CdZnSe2 (P-4m2) by Stillinger-Weber (force field) => unit cell volume 100.4 Å³, number of formula units Z 1, volume per atom 25.11 Å³
HgSnAs2 (I-42d) by MACE-MPA-0 (machine-learned potential) => conventional cell volume (Z = 4) 473.1 Å³
MoPd3 (I4/mmm) by AM05 => unit-cell volume (Z = 2) 115.5 Å³
ZrWZn6 (P4/mmm) by DFT-LDA => cell volume (8 atoms) 114.0 Å³
LaAgTa2O7 (Imma) by r²SCAN => volume of the unit cell 589.6 Å³, number of atoms in the cell 44
Na2H4TeO6 (Fdd2) by r2SCAN+rVV10 => unit cell volume (Z = 8) 1022 Å³, volume per atom 9.830 Å³
orthorhombic TiNiSi (Pnma) by GGA-PBE => unit cell volume 159.0 Å³, number of atoms in the cell 12
In3GaAlSb5 (Imm2) by PET-MAD-S 1.6 (machine-learned potential) => volume of the conventional unit cell (20 atoms) 652.0 Å³, volume per atom 32.60 Å³